Crystal; Space group; System; Functional; Remark; Result
Zr2ON2; P1, no. 1; missing N atom, site 1a at 0.49 0.8 0.52; DD-RSH-CAM; further charges may be stable; "transition level above valence band (+3/+2) 1.75 eV; transition level below conduction band (+3/+2) 1.19 eV; transition level above valence band (+2/+1) 2.19 eV; transition level below conduction band (+2/+1) 0.75 eV"
SrAlSiN3; P21, no. 4; -; r²SCAN shifted to the HSE06 gap; -; "refractive index at long wavelengths 2.08; electronic permittivity 4.31; refractive index at 589 nm 2.12; birefringence at long wavelengths 0.055; birefringence at 589 nm 0.064; Abbe number 34"
Pa3Ru2RhGa3; P-62m, no. 189; -; r²SCAN; -; "states at the Fermi level per eV per atom of its element (Pa 6d) 0.43; states at the Fermi level per eV per atom of its element (Pa 5f) 0.97; states at the Fermi level per eV per atom of its element (Ru 4d) 0.34; states at the Fermi level per eV per atom of its element (Rh 4d) 0.21; states at the Fermi level per eV per atom of its element (Ga 4s) 0.021; states at the Fermi level per eV per atom of its element (Ga 4p) 0.27"
Cs2PbMgBr6; Fm-3m; -; r²SCAN+rVV10; -; "nearest neighbours (Mg–Br) 2.65 Å; nearest neighbours (Pb–Br) 2.95 Å; nearest neighbours (Cs–Br) 3.97 Å"